Task: estimate the PBEsol+DMFT result for tetragonal Ni₅GaP in #123 ((100) biaxial strain, ε = -0.8%).
Answer: largest lasting moment of a d shell in the paramagnet 0.033 μB, largest instantaneous moment of a d shell 0.992 μB and mass enhancement of the quasiparticles 1.321

Task: estimate the PBEsol+DMFT result for a neutral H vacancy (site 3 of 3) in monoclinic MnC₆N₆H₈O₂ in #12 (46-atom supercell).
Answer: largest lasting moment of a d shell in the paramagnet 4.793 μB and largest instantaneous moment of a d shell 4.815 μB

Task: estimate the PBEsol+DMFT result for CrRh2 in P63/mmc (+1% biaxial strain in the (11-20) plane).
Answer: largest lasting moment of a d shell in the paramagnet 0.364 μB, largest instantaneous moment of a d shell 2.117 μB and mass enhancement of the quasiparticles 1.293

Q: What does PBEsol+DMFT give for tetragonal Pd₅Ni (101) in #123 (thickness t = 7.9 Å)?
A: The largest lasting moment of a d shell in the paramagnet is 0.882 μB and the largest instantaneous moment of a d shell is 1.065 μB.

Q: What does PBEsol+DMFT give for trigonal V₂Sn₃S₆Se₄ in #156 (+1% [112̄0] uniaxial strain)?
A: The largest lasting moment of a d shell in the paramagnet is 1.023 μB, the largest instantaneous moment of a d shell is 1.971 μB and the mass enhancement of the quasiparticles is 1.998.

Task: estimate the PBEsol+DMFT result for orthorhombic ruthenium diboride in #59.
Answer: largest lasting moment of a d shell in the paramagnet 0.000 μB, largest instantaneous moment of a d shell 1.503 μB and mass enhancement of the quasiparticles 1.074

Task: estimate the PBEsol+DMFT result for V2WGe2 in P4/mbm.
Answer: largest lasting moment of a d shell in the paramagnet 0.319 μB, largest instantaneous moment of a d shell 1.888 μB and mass enhancement of the quasiparticles 1.274

Task: estimate the PBEsol+DMFT result for 2H delafossite copper aluminum dioxide.
Answer: largest lasting moment of a d shell in the paramagnet 0.003 μB and largest instantaneous moment of a d shell 0.363 μB

Task: estimate the PBEsol+DMFT result for tetragonal LaCoSn₆ in #123 (at a pressure of 1.5 GPa).
Answer: largest lasting moment of a d shell in the paramagnet 0.283 μB, largest instantaneous moment of a d shell 1.362 μB and mass enhancement of the quasiparticles 1.153

Task: estimate the PBEsol+DMFT result for trigonal Ti₂W₇ in #164.
Answer: largest lasting moment of a d shell in the paramagnet 0.080 μB, largest instantaneous moment of a d shell 1.587 μB and mass enhancement of the quasiparticles 1.042

Q: What does PBEsol+DMFT give for MgTi5 in P-6m2 (at 15 GPa)?
A: The largest lasting moment of a d shell in the paramagnet is 0.131 μB, the largest instantaneous moment of a d shell is 1.714 μB and the mass enhancement of the quasiparticles is 1.173.

Q: What does PBEsol+DMFT give for rhombohedral YMn₂Hg in #160?
A: The largest lasting moment of a d shell in the paramagnet is 2.255 μB and the largest instantaneous moment of a d shell is 2.905 μB.